Calculations on Ag$_2$ZnSiS$_2$TeSe (No. 8) with HSE06 hybrid DFT yield a unit cell volume of 383.4 Å³, a number of formula units Z of 2 and a volume per atom of 23.96 Å³.
With r2SCAN meta-GGA, we obtain for ScZrFe$_4$Si$_4$ (scandium zirconium iron silicide) (No. 123) a unit cell volume (10 atoms) of 143.3 Å³.
With PET-MAD-S 1.6 (machine-learned potential), we obtain for Ra2ZnWO6 (Fm-3m) a unit cell volume (40 atoms) of 571.1 Å³.
Calculations on Pt$_{10}$SnPb intermetallic (No. 47) with DFT (PBEsol) yield a unit cell volume (12 atoms) of 191.6 Å³.
Calculations on Co$_2$PtNiAlSi (No. 24) with HSE06 hybrid DFT yield a unit cell volume (24 atoms) of 316.0 Å³.
Calculations on NaGaO$_2$ (sodium gallium oxide) (No. 33) with r2SCAN meta-GGA yield a unit cell volume (16 atoms) of 209.6 Å³.
Calculations on Sn$_3$HfSSe$_7$ (No. 8) with rVV10 yield a unit cell volume of 637.7 Å³ and a number of atoms in the cell of 24.
With r2SCAN meta-GGA, we obtain for MgGa$_2$S$_4$ (magnesium gallium sulfide) (No. 111) a unit cell volume (7 atoms) of 154.0 Å³.
Calculations on CsAuSe$_3$ (cesium gold selenide) (No. 15) with DFT (PBEsol) yield a unit cell volume (Z = 4) of 603.8 Å³.
Calculations on K$_2$CuAuCl$_6$ (potassium copper gold chloride) (No. 14) with r²SCAN+rVV10 yield a unit cell volume of 493.6 Å³ and a number of atoms in the cell of 20.
With r²SCAN+rVV10, we obtain for AgGa$_5$Se$_8$ (silver gallium selenide) (No. 111) a unit cell volume of 342.4 Å³ and a number of atoms in the cell of 14.
With r²SCAN+rVV10, we obtain for C12H16N6NiO2S2 (P-1) a unit cell volume (Z = 1) of 400.5 Å³.